Computed values

## orthorhombic CoAlBO$_4$ (space group Imma, No. 74)
r2SCAN+U results
volume of the unit cell: 223.7 Å³
number of formula units Z: 4

## α-FeP$_4$
BEEF-vdW results
volume of the unit cell: 438.3 Å³
number of atoms in the cell: 30

## Tl4I3Br (space group Im-3m)
r2SCAN+rVV10 results
volume of the unit cell: 564.6 Å³
number of formula units Z: 2
volume per atom: 35.29 Å³

## monoclinic NaSr$_2$LaSe$_4$ (space group P2/m, No. 10)
PET-OMAD-S (machine-learned potential) results
volume of the unit cell: 230.6 Å³
number of formula units Z: 1
volume per atom: 28.83 Å³

## triclinic Zn$_4$HgSeTe$_4$ (space group P1, No. 1)
PET-MAD-S 1.6+D3(BJ) (machine-learned potential) results
volume of the unit cell: 279.9 Å³
number of formula units Z: 1

## CuAu-ordered CuInS$_2$ (space group P$\bar{4}$m2, No. 115)
PBEsol+D3(BJ) results
volume of the unit cell (4 atoms): 80.71 Å³

## tetragonal Ni$_4$GeSi$_3$ (space group P4mm, No. 99)
HSE06 results
volume of the unit cell: 93.63 Å³
number of formula units Z: 1

## SrZrO3 (space group Imma)
rigid-ion Morse (force field) results
volume of the unit cell (20 atoms): 282.0 Å³
volume per atom: 14.10 Å³

## trigonal HfZr$_2$C$_3$ (space group P$\bar{3}$m1, No. 164)
r2SCAN results
volume of the unit cell: 77.26 Å³
number of atoms in the cell: 6
volume per atom: 12.88 Å³

## monoclinic ScZrCoSi$_2$ (space group C2/m, No. 12)
r2SCAN results
volume of the unit cell (Z = 4): 316.6 Å³
volume per atom: 15.83 Å³

## cubic LaH (space group Fm$\bar{3}$m, No. 225)
r2SCAN+rVV10 results
volume of the unit cell: 143.0 Å³
number of formula units Z: 4

## Mg3 S1 Se1 Te1 (space group Imm2, no. 44)
MACE-MPA-0 (machine-learned potential) results
volume of the unit cell (Z = 2): 336.6 Å³
volume per atom: 28.05 Å³